First-principles data

r2SCAN gives GaIrS [Pmn2_1] a nonpolar reference energy per atom above the polar state of 259 meV per atom.